Calculated properties

rhombohedral PtErO₂ [R3̄m], cell parameters taken from ErNiO₂ by PBEsol+SOC → highest spin magnetic moment among all atomic sites 2.637 μ_B, maximum absolute local orbital moment 2.891 μ_B
orthorhombic In₄NP₃ [Pmm2], neutral point defect N_P (site 2 of 2), 32-site supercell, all Δμ = 0 relative to the elemental phases by r2SCAN+SOC → formation energy E_f 1.4 eV